First-principles data

| Formula | Space group | System | Method | Remark | Result |
|---|---|---|---|---|---|
| Cu₂HgGeTe₃S | Cm | (010) surface plane | DFT-r2SCAN | on the HgGeTeS side of (010), next to Hg and S | barrier to splitting gaseous H2 in r2SCAN 0.926 eV; transition-state energy for splitting H2 in r2SCAN 0.93 eV; energy of H2's fragments side by side in r2SCAN 0.31 eV |
| bismuth tetroxide | C2/c | (110) surface plane | DFT-r2SCAN | - | surface ionization energy 5.13 eV |